Task: estimate the DFT-r2SCAN result for Cr<sub>2</sub>FeNZn (P4/mmm).
Answer: energy above hull (E<sub>hull</sub>) 186 meV/atom, E<sub>coh</sub> 3.77 eV atom⁻¹, total DOS at the Fermi energy 0.51 per eV per atom, γ<sub>band</sub> 6.05 mJ/(mol K²) and mass per unit volume 6.71 g cm⁻³

Task: estimate the DFT-r2SCAN result for Ca<sub>3</sub>MnN<sub>8</sub>Ta<sub>3</sub> (R-3m).
Answer: energy above hull (E<sub>hull</sub>) 61 meV/atom, E<sub>coh</sub> 6.04 eV atom⁻¹, total DOS at the Fermi energy 0.17 per eV per atom, γ<sub>band</sub> 6.0 mJ/(mol K²), mass per unit volume 7.45 g cm⁻³ and ΔE<sub>f</sub> with SOC -1.256 eV atom⁻¹

Task: estimate the DFT-r2SCAN result for As<sub>2</sub>Bi<sub>2</sub>PdPt<sub>7</sub> (I4/mmm).
Answer: energy above hull (E<sub>hull</sub>) 10 meV/atom, E<sub>coh</sub> 4.77 eV atom⁻¹, total DOS at the Fermi energy 0.55 per eV per atom, γ<sub>band</sub> 15.6 mJ/(mol K²), mass per unit volume 14.4 g cm⁻³ and ΔE<sub>f</sub> with SOC -0.204 eV atom⁻¹

Q: What does DFT-r2SCAN give for AmB<sub>6</sub>O<sub>12</sub>Ra<sub>2</sub> (R-3)?
A: The energy above hull (E<sub>hull</sub>) is 17 meV/atom, the E<sub>coh</sub> is 6.46 eV atom⁻¹, the total DOS at the Fermi energy is 0.05 per eV per atom, the γ<sub>band</sub> is 2.3 mJ/(mol K²), the mass per unit volume is 5.46 g cm⁻³ and the ΔE<sub>f</sub> with SOC is -2.812 eV atom⁻¹.

Task: estimate the DFT-r2SCAN result for B<sub>2</sub>CsPt<sub>2</sub> (C2/m).
Answer: energy above hull (E<sub>hull</sub>) 0.0 meV/atom, E<sub>coh</sub> 5.31 eV atom⁻¹, total DOS at the Fermi energy 0.19 per eV per atom, γ<sub>band</sub> 2.25 mJ/(mol K²), mass per unit volume 8.07 g cm⁻³ and ΔE<sub>f</sub> with SOC -0.415 eV atom⁻¹

Q: What does DFT-r2SCAN give for Au<sub>2</sub>NNb<sub>3</sub> (P4<sub>1</sub>32)?
A: The energy above hull (E<sub>hull</sub>) is 0.0 meV/atom, the E<sub>coh</sub> is 5.77 eV atom⁻¹, the total DOS at the Fermi energy is 0.72 per eV per atom, the γ<sub>band</sub> is 10.14 mJ/(mol K²), the mass per unit volume is 12.64 g cm⁻³ and the ΔE<sub>f</sub> with SOC is -0.642 eV atom⁻¹.

Task: estimate the DFT-r2SCAN result for Ir<sub>2</sub>Si<sub>2</sub>Sn (I4/mmm).
Answer: energy above hull (E<sub>hull</sub>) 124 meV/atom, E<sub>coh</sub> 5.83 eV atom⁻¹, total DOS at the Fermi energy 0.34 per eV per atom, γ<sub>band</sub> 4.00 mJ/(mol K²), mass per unit volume 11.36 g cm⁻³ and ΔE<sub>f</sub> with SOC -0.442 eV atom⁻¹

Q: What does DFT-r2SCAN give for Ge<sub>3</sub>PSe<sub>4</sub>Y<sub>8</sub> (R-3m)?
A: The energy above hull (E<sub>hull</sub>) is 2 meV/atom, the E<sub>coh</sub> is 5.38 eV atom⁻¹, the total DOS at the Fermi energy is 0.16 per eV per atom, the γ<sub>band</sub> is 5.9 mJ/(mol K²) and the mass per unit volume is 5.36 g cm⁻³.

Q: What does DFT-r2SCAN give for Mg<sub>2</sub>Pd<sub>9</sub>Zn (P4/mmm)?
A: The energy above hull (E<sub>hull</sub>) is 27 meV/atom, the E<sub>coh</sub> is 3.90 eV atom⁻¹, the total DOS at the Fermi energy is 0.94 per eV per atom, the γ<sub>band</sub> is 26.6 mJ/(mol K²) and the mass per unit volume is 9.91 g cm⁻³.

Task: estimate the DFT-r2SCAN result for Al<sub>2</sub>Co<sub>9</sub>Y (P4/mbm).
Answer: energy above hull (E<sub>hull</sub>) 49 meV/atom, E<sub>coh</sub> 4.67 eV atom⁻¹, total DOS at the Fermi energy 0.96 per eV per atom, γ<sub>band</sub> 27.0 mJ/(mol K²) and mass per unit volume 7.35 g cm⁻³

Task: estimate the DFT-r2SCAN result for Hf2Rh6C (Fm-3m).
Answer: energy above hull (E<sub>hull</sub>) 0.0 meV/atom, E<sub>coh</sub> 6.65 eV atom⁻¹, total DOS at the Fermi energy 0.69 per eV per atom, γ<sub>band</sub> 14.67 mJ/(mol K²), mass per unit volume 12.93 g cm⁻³ and ΔE<sub>f</sub> with SOC -0.757 eV atom⁻¹

Q: What does DFT-r2SCAN give for AsNiP (P2<sub>1</sub>/c)?
A: The energy above hull (E<sub>hull</sub>) is 17 meV/atom, the E<sub>coh</sub> is 3.98 eV atom⁻¹, the total DOS at the Fermi energy is 0.29 per eV per atom, the γ<sub>band</sub> is 2.04 mJ/(mol K²) and the mass per unit volume is 6.08 g cm⁻³.

Task: estimate the DFT-r2SCAN result for C<sub>6</sub>Mn<sub>21</sub>W<sub>2</sub> (Fm-3m).
Answer: energy above hull (E<sub>hull</sub>) 102 meV/atom, E<sub>coh</sub> 4.44 eV atom⁻¹, total DOS at the Fermi energy 0.41 per eV per atom, γ<sub>band</sub> 28.1 mJ/(mol K²), mass per unit volume 8.69 g cm⁻³ and ΔE<sub>f</sub> with SOC 0.026 eV atom⁻¹

Task: estimate the DFT-r2SCAN result for CaMgPd (P-62m).
Answer: energy above hull (E<sub>hull</sub>) 9 meV/atom, E<sub>coh</sub> 3.22 eV atom⁻¹, total DOS at the Fermi energy 0.35 per eV per atom, γ<sub>band</sub> 2.46 mJ/(mol K²) and mass per unit volume 4.24 g cm⁻³

Q: What does DFT-r2SCAN give for Mg<sub>2</sub>Sn<sub>4</sub>Sr (C2/c)?
A: The energy above hull (E<sub>hull</sub>) is 90 meV/atom, the E<sub>coh</sub> is 2.89 eV atom⁻¹, the total DOS at the Fermi energy is 0.39 per eV per atom, the γ<sub>band</sub> is 6.51 mJ/(mol K²), the mass per unit volume is 5.28 g cm⁻³ and the ΔE<sub>f</sub> with SOC is -0.280 eV atom⁻¹.

Q: What does DFT-r2SCAN give for Ti<sub>5</sub>Zn<sub>4</sub>Zr (P4/mmm)?
A: The energy above hull (E<sub>hull</sub>) is 61 meV/atom, the E<sub>coh</sub> is 3.66 eV atom⁻¹, the total DOS at the Fermi energy is 0.53 per eV per atom, the γ<sub>band</sub> is 12.4 mJ/(mol K²) and the mass per unit volume is 6.04 g cm⁻³.

Task: estimate the DFT-r2SCAN result for Au<sub>7</sub>MnPd<sub>4</sub> (P-1).
Answer: energy above hull (E<sub>hull</sub>) 21 meV/atom, E<sub>coh</sub> 3.81 eV atom⁻¹, total DOS at the Fermi energy 0.35 per eV per atom, γ<sub>band</sub> 9.8 mJ/(mol K²), mass per unit volume 15.68 g cm⁻³ and ΔE<sub>f</sub> with SOC -0.187 eV atom⁻¹

Task: estimate the DFT-r2SCAN result for Ir<sub>3</sub>Mo<sub>3</sub>Rh<sub>2</sub> (Immm).
Answer: energy above hull (E<sub>hull</sub>) 63 meV/atom, E<sub>coh</sub> 6.40 eV atom⁻¹, total DOS at the Fermi energy 0.68 per eV per atom, γ<sub>band</sub> 12.88 mJ/(mol K²), mass per unit volume 15.33 g cm⁻³ and ΔE<sub>f</sub> with SOC -0.259 eV atom⁻¹

Q: What does DFT-r2SCAN give for MgRh2As (P4/mmm)?
A: The energy above hull (E<sub>hull</sub>) is 119 meV/atom, the E<sub>coh</sub> is 4.36 eV atom⁻¹, the total DOS at the Fermi energy is 0.34 per eV per atom, the γ<sub>band</sub> is 3.20 mJ/(mol K²) and the mass per unit volume is 8.88 g cm⁻³.

Task: estimate the DFT-r2SCAN result for In<sub>4</sub>SrY<sub>3</sub> (P4/mmm).
Answer: energy above hull (E<sub>hull</sub>) 48 meV/atom, E<sub>coh</sub> 3.53 eV atom⁻¹, total DOS at the Fermi energy 0.51 per eV per atom, γ<sub>band</sub> 9.52 mJ/(mol K²) and mass per unit volume 6.06 g cm⁻³

Task: estimate the DFT-r2SCAN result for BCaCo<sub>2</sub>P (I4mm).
Answer: energy above hull (E<sub>hull</sub>) 64 meV/atom, E<sub>coh</sub> 4.82 eV atom⁻¹, total DOS at the Fermi energy 0.31 per eV per atom, γ<sub>band</sub> 3.65 mJ/(mol K²) and mass per unit volume 4.94 g cm⁻³

Q: What does DFT-r2SCAN give for CaPt (P6<sub>3</sub>/mmc)?
A: The energy above hull (E<sub>hull</sub>) is 0.0 meV/atom, the E<sub>coh</sub> is 4.85 eV atom⁻¹, the total DOS at the Fermi energy is 0.31 per eV per atom, the γ<sub>band</sub> is 1.46 mJ/(mol K²), the mass per unit volume is 8.11 g cm⁻³ and the ΔE<sub>f</sub> with SOC is -0.914 eV atom⁻¹.

Task: estimate the DFT-r2SCAN result for C<sub>18</sub>Mn<sub>13</sub>Y<sub>10</sub> (I-43m).
Answer: energy above hull (E<sub>hull</sub>) 0.0 meV/atom, E<sub>coh</sub> 5.72 eV atom⁻¹, total DOS at the Fermi energy 0.10 per eV per atom, γ<sub>band</sub> 9.4 mJ/(mol K²) and mass per unit volume 5.74 g cm⁻³

Task: estimate the DFT-r2SCAN result for In<sub>2</sub>TlZr<sub>3</sub> (P4/mmm).
Answer: energy above hull (E<sub>hull</sub>) 1 meV/atom, E<sub>coh</sub> 4.34 eV atom⁻¹, total DOS at the Fermi energy 0.57 per eV per atom, γ<sub>band</sub> 8.04 mJ/(mol K²), mass per unit volume 8.85 g cm⁻³ and ΔE<sub>f</sub> with SOC -0.364 eV atom⁻¹